Calculations on MgWRh2 in P4/mmm with DFT (r2SCAN) yield a mass that the first step takes up as Mg of 3.9 %.